Simulation summary

compound	symmetry	method	result
MgMn4Nb	F-43m	HSE	unit cell volume (Z = 4) 436.0 Å³; volume per atom 18.17 Å³
AlIn4Sc5	P4/mmm	r²SCAN	unit cell volume (10 atoms) 216.8 Å³
In4N3P	P3m1	HSEsol+SOC	unit cell volume 137.7 Å³; number of formula units Z 1; volume per atom 17.21 Å³
CuIn5Se8	P-42m	r²SCAN	unit cell volume (14 atoms) 394.8 Å³
C2Ta2Ti	Immm	HSE	unit cell volume 126.1 Å³; number of formula units Z 2
HfAg	P21/m	MACE-MPA-0 (machine-learned potential)	unit cell volume (Z = 2) 80.23 Å³
CuGeSr	P63/mmc	HSE	unit cell volume 143.1 Å³; number of formula units Z 2
GaTe	R-3m	HSE06+D3(BJ)	unit cell volume (hexagonal axes) 346.2 Å³; number of atoms in the cell 12
chalcopyrite AgInSe2	-	HSE	unit cell volume 452.1 Å³; number of atoms in the cell 16
Cd4Se2Te3Zn	R3m	PET-MAD-S 1.6+D3(BJ) (machine-learned potential)	unit cell volume (hexagonal axes) 920.4 Å³; number of formula units Z 3
antiperovskite CInSc3	-	GGA-PBE	unit cell volume 94.65 Å³; number of atoms in the cell 5; volume per atom 18.93 Å³
Ba3O15Ta4Ti	Pc	r²SCAN	unit cell volume 630.7 Å³; number of atoms in the cell 46
LaMgSi	P4/nmm	r²SCAN	unit cell volume 146.2 Å³; number of atoms in the cell 6
Al3Ge2La3Rh	P-62m	HISS+SOC	unit cell volume (9 atoms) 200.6 Å³; volume per atom 22.29 Å³
CoCuAl3	P3m1	r²SCAN	unit cell volume (Z = 1) 69.32 Å³
LaLiCu2Ni2	P-3m1	r²SCAN	unit cell volume (6 atoms) 94.11 Å³; volume per atom 15.68 Å³